Simulation summary

- antiperovskite La3AlC: r2SCAN meta-GGA intraband plasma frequency 2.23 eV, RMS Fermi velocity 3.03 ×10⁵ m/s, figure of merit ρ0λ 32.5 ×10⁻¹⁶ Ω m²
- tetragonal TiNi6Zn (P4/mmm, No. 123): r2SCAN meta-GGA intraband plasma frequency 3.60 eV, RMS Fermi velocity 2.78 ×10⁵ m/s, figure of merit ρ0λ 12.9 ×10⁻¹⁶ Ω m², minimum plasma energy ħω_p 3.54 eV, maximum plasma frequency 3.72 eV, resistivity scaling figure of merit ρλ for the best axis 11.8 ×10⁻¹⁶ Ω m²
- Mg2Pd3Hg (Cmmm): r2SCAN meta-GGA intraband plasma frequency 6.00 eV, RMS Fermi velocity 9.87 ×10⁵ m/s, figure of merit ρ0λ 14.2 ×10⁻¹⁶ Ω m², minimum plasma energy ħω_p 5.18 eV, maximum plasma frequency 7.20 eV, resistivity scaling figure of merit ρλ for the best axis 10.2 ×10⁻¹⁶ Ω m²
- Cu5Au (Cm): r2SCAN meta-GGA intraband plasma frequency 7.57 eV, RMS Fermi velocity 9.52 ×10⁵ m/s, figure of merit ρ0λ 8.65 ×10⁻¹⁶ Ω m², minimum plasma energy ħω_p 6.98 eV, maximum plasma frequency 8.01 eV, resistivity scaling figure of merit ρλ for the best axis 8.30 ×10⁻¹⁶ Ω m²
- orthorhombic LiN (Immm, No. 71): r2SCAN meta-GGA intraband plasma frequency 3.83 eV, RMS Fermi velocity 5.32 ×10⁵ m/s, figure of merit ρ0λ 18.8 ×10⁻¹⁶ Ω m², minimum plasma energy ħω_p 2.16 eV, maximum plasma frequency 5.84 eV, resistivity scaling figure of merit ρλ for the best axis 8.78 ×10⁻¹⁶ Ω m²
- tetragonal Ca3Zn2Ga (P4/mmm, No. 123): r2SCAN meta-GGA intraband plasma frequency 5.65 eV, RMS Fermi velocity 7.75 ×10⁵ m/s, figure of merit ρ0λ 12.6 ×10⁻¹⁶ Ω m², minimum plasma energy ħω_p 5.01 eV, maximum plasma frequency 5.94 eV, resistivity scaling figure of merit ρλ for the best axis 11.1 ×10⁻¹⁶ Ω m²
- cubic PtCuAgIn (F-43m, No. 216): r2SCAN meta-GGA intraband plasma frequency 8.09 eV, RMS Fermi velocity 11.5 ×10⁵ m/s, figure of merit ρ0λ 8.64 ×10⁻¹⁶ Ω m²
- tetragonal Ba2Pd4ZnIn3 (P-4m2, No. 115): r2SCAN meta-GGA intraband plasma frequency 4.33 eV, RMS Fermi velocity 5.78 ×10⁵ m/s, figure of merit ρ0λ 16.2 ×10⁻¹⁶ Ω m², minimum plasma energy ħω_p 3.31 eV, maximum plasma frequency 4.76 eV, resistivity scaling figure of merit ρλ for the best axis 13.3 ×10⁻¹⁶ Ω m²
- orthorhombic Nb6VW5 (Immm, No. 71): r2SCAN meta-GGA intraband plasma frequency 5.03 eV, RMS Fermi velocity 4.87 ×10⁵ m/s, figure of merit ρ0λ 10.4 ×10⁻¹⁶ Ω m², minimum plasma energy ħω_p 4.78 eV, maximum plasma frequency 5.41 eV, resistivity scaling figure of merit ρλ for the best axis 8.91 ×10⁻¹⁶ Ω m²
- hexagonal Sc5Bi3S (P63/mcm, No. 193): r2SCAN meta-GGA intraband plasma frequency 2.01 eV, RMS Fermi velocity 2.25 ×10⁵ m/s, figure of merit ρ0λ 30.4 ×10⁻¹⁶ Ω m², minimum plasma energy ħω_p 1.67 eV, maximum plasma frequency 2.56 eV, resistivity scaling figure of merit ρλ for the best axis 19.9 ×10⁻¹⁶ Ω m²
- triclinic Cu2Ti5S10 (P-1, No. 2): r2SCAN meta-GGA intraband plasma frequency 2.37 eV, RMS Fermi velocity 2.86 ×10⁵ m/s, figure of merit ρ0λ 27.0 ×10⁻¹⁶ Ω m², minimum plasma energy ħω_p 1.55 eV, maximum plasma frequency 2.81 eV, resistivity scaling figure of merit ρλ for the best axis 19.6 ×10⁻¹⁶ Ω m²
- Ta4V9 (R-3m): r2SCAN meta-GGA intraband plasma frequency 2.54 eV, RMS Fermi velocity 1.94 ×10⁵ m/s, figure of merit ρ0λ 17.3 ×10⁻¹⁶ Ω m², minimum plasma energy ħω_p 2.04 eV, maximum plasma frequency 2.75 eV, resistivity scaling figure of merit ρλ for the best axis 15.5 ×10⁻¹⁶ Ω m²
- orthorhombic Fe2Rh (Cmcm, No. 63): r2SCAN meta-GGA intraband plasma frequency 5.63 eV, RMS Fermi velocity 6.43 ×10⁵ m/s, figure of merit ρ0λ 12.3 ×10⁻¹⁶ Ω m², minimum plasma energy ħω_p 5.34 eV, maximum plasma frequency 5.78 eV, resistivity scaling figure of merit ρλ for the best axis 11.8 ×10⁻¹⁶ Ω m²
- cubic Mg13In16 (I-43m, No. 217): r2SCAN meta-GGA intraband plasma frequency 3.93 eV, RMS Fermi velocity 6.38 ×10⁵ m/s, figure of merit ρ0λ 22.1 ×10⁻¹⁶ Ω m²
- cubic CsPdHg3 (Pm-3m, No. 221): r2SCAN meta-GGA intraband plasma frequency 4.70 eV, RMS Fermi velocity 8.63 ×10⁵ m/s, figure of merit ρ0λ 20.9 ×10⁻¹⁶ Ω m²
- monoclinic Ca2Mg2Cu3 (C2/m, No. 12): r2SCAN meta-GGA intraband plasma frequency 4.36 eV, RMS Fermi velocity 5.73 ×10⁵ m/s, figure of merit ρ0λ 15.9 ×10⁻¹⁶ Ω m², minimum plasma energy ħω_p 3.51 eV, maximum plasma frequency 5.08 eV, resistivity scaling figure of merit ρλ for the best axis 12.5 ×10⁻¹⁶ Ω m²